According to r2SCAN+rVV10, K4Y3PuSe8 in R-3m has a unit-cell volume (hexagonal axes) of 1388 Å³ and a number of formula units Z of 3.
According to DFT-PBE, C15 ZrV2 in Fd-3m has a conventional cell volume (Z = 8) of 398.1 Å³.
At the PBE+D3(BJ) level, In5Ga3Se5S3 in Pm shows a cell volume V of 422.5 Å³, a number of formula units Z of 1 and a volume per atom of 26.40 Å³.
At the DFT (r2SCAN) level, BaPd4Ge4 in I4/m shows a volume of the unit cell (18 atoms) of 360.2 Å³.
According to vdW-DF-cx, RDP (RbH2PO4) in I-42d has a unit-cell volume (32 atoms) of 416.6 Å³.
At the MACE-MPA-0 (machine-learned potential) level, RuPd4IrSi3 in Amm2 shows a unit-cell volume (Z = 2) of 255.6 Å³ and a volume per atom of 14.20 Å³.
According to MACE-MPA-0 (machine-learned potential), Mg3Sn3S2Te4 in P4mm has a unit cell volume of 333.3 Å³ and a number of formula units Z of 1.
At the DFT (r2SCAN) level, Nb2Ni3Ga in P63/mmc shows a cell volume of 160.0 Å³ and a number of formula units Z of 2.
At the DFT-PBEsol level, Sn2HfGeN4 in Cm shows a conventional cell volume of 242.7 Å³ and a number of formula units Z of 2.
According to vdW-DF-cx, PbRuSe4 in Cmmm has a unit cell volume of 319.9 Å³ and a number of formula units Z of 2.
According to MACE-MPA-0 (machine-learned potential), ScCdNi4 in F-43m has a volume of the conventional unit cell of 327.2 Å³, a number of atoms in the cell of 24 and a volume per atom of 13.63 Å³.
At the EAM (force field) level, Zr2Ta5 in I4/mmm shows a unit-cell volume (Z = 2) of 269.3 Å³.